Simulation summary

Li₂MnCl₆ (space group P4₂/mnm) | DFT-PBE | volume of the unit cell (Z = 2) 382.7 Å³
hafnium silicon telluride (space group P4/nmm) | r2SCAN+rVV10 | unit cell volume 132.9 Å³ | number of atoms in the cell 6
Ca₃Ta₄O₁₂F₂ (space group R3̄m) | DFT-HSE06 | cell volume V (hexagonal axes) 849.9 Å³ | number of formula units Z 3 | volume per atom 13.49 Å³
Al₂SSe₂ (space group Cm) | PET-MAD-S 1.6 (machine-learned potential) | unit-cell volume (10 atoms) 243.2 Å³ | volume per atom 24.32 Å³
TaNb2C3 (space group P-6m2) | DFT (LDA) | unit cell volume (Z = 1) 66.48 Å³
Ru₇Rh (space group Fm3̄m) | OFR2 | unit cell volume 430.4 Å³ | number of atoms in the cell 32
In₂Al₂GaAs₅ (space group C2) | DFT-PBE | unit cell volume (20 atoms) 524.0 Å³
C33H24N4 (space group P1) | r2SCAN+rVV10 | unit cell volume (61 atoms) 570.4 Å³
D019 Fe₃Ga (space group P6₃/mmc) | DFT-PBEsol | unit cell volume 92.38 Å³ | number of atoms in the cell 8
orthorhombic VIr | PBE0 | unit cell volume (8 atoms) 108.6 Å³
SrPd₂P₂ (space group I4/mmm) | DFT-r2SCAN | conventional cell volume 177.6 Å³ | number of atoms in the cell 10
SrRh₂As₂ (space group P3₂21) | DFT-PBEsol | volume of the unit cell 300.6 Å³ | number of atoms in the cell 15
Li₂IrSn (space group F4̄3m) | DFT-r2SCAN | cell volume V (16 atoms) 242.6 Å³
germanium diselenide (space group R3̄m) | HSE06+D3(BJ) (remark: doubtful: it relaxed to a cell whose proportions differ from the given one's by over 8%) | unit-cell volume (hexagonal axes) 197.8 Å³ | number of formula units Z 3
tristrontium aluminate (space group I4/mmm) | DFT-PBEsol | conventional cell volume 281.0 Å³ | number of formula units Z 2
Ti₆ON₂ (space group P3̄1m) | DFT-r2SCAN | cell volume (9 atoms) 110.3 Å³
ZnMn₄S₅ (space group Imm2) | DFT-r2SCAN | unit-cell volume (Z = 2) 419.4 Å³
YSc4N5 (space group C2/m) | PET-OMat-S (machine-learned potential) | unit cell volume 243.8 Å³ | number of formula units Z 2
LiBaCa₃B₃N₆ (space group R3̄m) | DFT-r2SCAN | volume of the conventional unit cell (hexagonal axes, Z = 3) 569.8 Å³
Ca₂CrN₂ (space group C2/m) | MACE-MPA-0 (machine-learned potential) | unit cell volume 319.9 Å³ | number of formula units Z 4 | volume per atom 16.00 Å³
ScAgSn (space group F4̄3m) | DFT-r2SCAN | volume of the conventional unit cell 272.2 Å³ | number of formula units Z 4
Na₂LiHSe₂ (space group R3m) | DFT-PBE | cell volume (hexagonal axes) 374.2 Å³ | number of atoms in the cell 18
ZrSe (space group P4/nmm) | r2SCAN+D3(BJ) | unit cell volume 80.83 Å³ | number of formula units Z 2 | volume per atom 20.21 Å³
PdCu₄ (space group I4/m) | EAM (force field) | unit cell volume (10 atoms) 125.1 Å³
Ir₂Sn₃ (space group C2/c) | DFT-PBEsol | volume of the unit cell 427.0 Å³ | number of formula units Z 4
Pb₄SnSSe₄ (space group I4/m) | DFT-PBEsol | unit cell volume (Z = 2) 547.6 Å³
strontium zinc oxide (space group Pmc2₁) | DFT-HSE06 | unit cell volume 117.9 Å³ | number of formula units Z 2
tungsten disulphide (space group P6₃/mmc) | PBE+D3(BJ) | cell volume (6 atoms) 104.5 Å³
silver(I,III) oxide (space group P2/c) | DFT-r2SCAN | volume of the conventional unit cell (Z = 6) 175.2 Å³
Rb5AuSn4 (space group P-1) | DFT-r2SCAN | unit cell volume (Z = 2) 881.4 Å³
Re₃N (space group R3m) | DFT-r2SCAN | unit cell volume (hexagonal axes, 12 atoms) 146.9 Å³ | volume per atom 12.24 Å³
Y₃InAlN₅ (space group Cm) | DFT-r2SCAN | cell volume (20 atoms) 267.5 Å³